[r²SCAN] Y2PdAg (P21/m): ΔHf = -0.6 eV/atom
[r²SCAN] Sn(SeO3)2 (tin(IV) selenite) (Pa-3, cubic): electronic dielectric constant = 3.24, ionic dielectric constant ε_ion = 3.25, optical refractive index = 1.80, birefringence Δn = 0.000, normal-incidence reflectance below the band gap = 0.082, electronic polarizability = 14.2 Å³ per formula unit
[r²SCAN] Tl4Cd3F10 (I4/mmm): 2p-projected electron count per F site in the occupied bands = 5.7, F 2p-band center vs. VBM (occupied states) = -2.23 eV
[r2SCAN+rVV10 shifted to the HSE06 gap] PHSF2 (P21/c): energy at which direct absorption first reaches 1 per micrometre = 5.63 eV, calculated onset–gap separation (E_onset − E_gap) = 0.01 eV, energy at which direct absorption first reaches 10 per micrometre = 5.94 eV, 589 nm absorption coefficient due to k-conserving transitions = 0.00 per μm, η_max of an ideal 0.5 μm thick solar cell (direct transitions only) = 0.0 %
[r²SCAN] sulvanite Cu3NbTe4 (P-43m): NLO coefficient d_powder = 29.8 pm/V, largest second-harmonic generation d coefficient for all-parallel polarisations = 40.7 pm/V, optical refractive index = 3.066, Miller's ratio = 0.050 pm/V
[r²SCAN] hexagonal Laves phase zirconium dialuminide: stiffness coefficient c11 = 261 GPa, stiffness coefficient c12 = 49.5 GPa, stiffness coefficient c13 = 59.1 GPa, stiffness coefficient c33 = 239 GPa, stiffness coefficient c44 = 96.7 GPa
[r²SCAN] calcite-type aluminum orthoborate: energy above the convex hull = 2 meV per atom, E_coh per atom = 6.62 eV/atom, volumetric mass density = 3.60 g cm⁻³
[r2SCAN+rVV10] Ti3SnO8 (100) (Cmmm, orthorhombic): valence band maximum below the vacuum level = 7.7 eV
[r2SCAN+rVV10] a-Bi–Ta–O (19 at.% Bi, 15 at.% Ta and 66 at.% O) (remark: a learned potential made the glass; this method failed its lab check; its conductivities tend to be low): vibrational thermal conductivity at 600 K in the Allen–Feldman model = 0.679 W/(m·K)
[HSE] HfScNb2 (Cmm2, orthorhombic): ΔHf = 0.1 eV/atom
[HSE06 with spin–orbit coupling] HgCdTeSe (R3m, rhombohedral): CBM effective mass = 0.04 m0
[r²SCAN] Sc2Zr5O13 (R3), at 300 K: median phonon MFP for thermal transport = 36 nm, median speed of heat-carrying phonons = 4.1 km/s, κ-weighted median phonon relaxation time = 8.3 ps
[r2SCAN+rVV10 shifted to the HSE06 gap] C10H16N4Se3 (P21): energy at which direct absorption first reaches 1 per micrometre = 3.30 eV, calculated onset–gap separation (E_onset − E_gap) = 0.21 eV, energy at which direct absorption first reaches 10 per micrometre = 3.44 eV, 589 nm absorption coefficient due to k-conserving transitions = 0.00 per μm, η_max of an ideal 0.5 μm thick solar cell (direct transitions only) = 2.2 %
[GGA-PBEsol] FeCo4Ni (P3m1, trigonal): minimum optical phonon frequency ω_min at the Γ point (imaginary modes negative) = 65.37 cm^-1
[HSE] Tb2GaAlO6 (P21/c, monoclinic): electronic dielectric constant = 3.89, frequency of the lowest-lying optic mode at the zone centre = 96 cm^-1, highest zone-centre vibrational frequency including the LO shift = 718 cm^-1
[r²SCAN] NdTaO4 (P2/c), (010) surface: γ_surf = 0.8 J/m²